Crystal & Symmetry & Theory & Remark & ω_max(Γ) [cm^-1] \\
\hline
Al4P3N & No. 160 & PBEsol & without LO-TO splitting & 680 \\
hexagonal VB2 & - & PET-OMat-S (machine-learned potential) & without LO-TO splitting & 911 \\
KHfF5 & No. 62 & r²SCAN & without LO-TO splitting & 599 \\
Ta3HfC4 & P4/mmm & PET-OMat-S (machine-learned potential) & without LO-TO splitting & 622 \\
HgCdSeTe & No. 25 & PBEsol & without LO-TO splitting & 171 \\
Cs2PoS2 & No. 71 & r²SCAN & without LO-TO splitting & 252 \\
TiTaC & R3m & MACE-MPA-0 (machine-learned potential) & without LO-TO splitting & 551 \\
ZrVWC2 & No. 160 & PET-OMat-S (machine-learned potential) & without LO-TO splitting & 643 \\